DFT results

Ti3GeO8 (C222) | HSE | cell volume (Z = 2): 266.4 Å³
YCdSbTe (P3m1) | HSE | cell volume: 130.2 Å³ | number of atoms in the cell: 4
Si2GeO6 (C2) | vdW-DF-C09 | cell volume (18 atoms): 217.1 Å³
HfNbAlC (P-3m1) | GGA-PBE | cell volume (8 atoms): 125.5 Å³
Be2C (Fm-3m) | PET-OMat (a learned potential that was trained on PBE), at its own relaxed structure and not DFT's | cell volume: 81.36 Å³ | number of atoms in the cell: 12 | volume per atom: 6.780 Å³
SiS2 (C2/c) | PET-OMat-S+D3(BJ) (machine-learned potential) | cell volume (12 atoms): 285.4 Å³ | volume per atom: 23.79 Å³
SrPdAu4 (Amm2) | BEEF-vdW | cell volume: 264.3 Å³ | number of atoms in the cell: 12
Zr3NbIn2C2 (P3m1) | N12 | cell volume (Z = 1): 137.0 Å³
HfSnS4 (Cmmm) | GGA-PBEsol | cell volume (Z = 2): 269.9 Å³
Co3TeCl4 (I212121) | r2SCAN+U | cell volume (32 atoms): 1098 Å³
AgFeCl5 (P-1) | r2SCAN+rVV10 | cell volume (14 atoms): 367.5 Å³ | volume per atom: 26.25 Å³
NaCu4S4 (P-3m1) | r²SCAN | cell volume (9 atoms): 150.8 Å³
InBSb2 (P3m1) | PET-OMat-S (machine-learned potential) | cell volume (Z = 1): 103.6 Å³ | volume per atom: 25.90 Å³
CsUSbO6 (Imma) | r²SCAN | cell volume: 624.2 Å³ | number of atoms in the cell: 36
GeBr4 (P-43m) | r2SCAN+D3(BJ) | cell volume: 178.5 Å³ | number of atoms in the cell: 5 | volume per atom: 35.70 Å³
Ba2MgPt4In3 (P-4m2) | r²SCAN | cell volume: 242.8 Å³ | number of formula units Z: 1
Co2NbMoS6 (P-3m1) | r2SCAN+rVV10 | cell volume (Z = 8): 1314 Å³
ordered Sc0.5In0.5N (P4/mmm) | LDA | cell volume (4 atoms): 46.77 Å³ | volume per atom: 11.69 Å³
SnAs (Pm-3m) | r²SCAN | cell volume (2 atoms): 45.22 Å³
ZnGeF6 (P-31c) | r²SCAN | cell volume (16 atoms): 183.4 Å³ | volume per atom: 11.46 Å³
GaIn2N3 (P3m1) | GGA-PBEsol | cell volume (6 atoms): 84.72 Å³
FeSi-type RuSi | GGA-PBE | cell volume (8 atoms): 106.1 Å³ | volume per atom: 13.27 Å³
CaGa2Sb2O7 (R32) | GGA-PBEsol | cell volume (hexagonal axes): 566.9 Å³ | number of atoms in the cell: 36 | volume per atom: 15.75 Å³
GaSe (Fm-3m) | MACE-MPA-0 (machine-learned potential) | cell volume: 174.1 Å³ | number of atoms in the cell: 8
LaPdPtSb2 (P4/nmm) | r²SCAN | cell volume (Z = 2): 230.2 Å³ | volume per atom: 23.02 Å³
Li2In2SiS6 (Cc) | vdW-DF2 | cell volume: 1050 Å³ | number of formula units Z: 4
LiPd2AsO4 (P4/nmm) | SevenNet-0 (machine-learned potential) | cell volume: 207.9 Å³ | number of atoms in the cell: 16
Pd2AgSn2 (P-3m1) | r2SCAN+D3(BJ) | cell volume: 96.46 Å³ | number of formula units Z: 1
AgCu2Sb4 (R-3m) | HISS | cell volume (hexagonal axes): 469.2 Å³ | number of formula units Z: 3 | volume per atom: 22.34 Å³
SrPdAuSi2 (I-4m2) | r2SCAN+SOC | cell volume (10 atoms): 190.5 Å³
MgIn8 (I4/mmm) | PET-OMat-S (machine-learned potential) | cell volume (Z = 2): 478.9 Å³
HgZnCrCl4 (I-4) | r2SCAN+U | cell volume: 349.3 Å³ | number of atoms in the cell: 14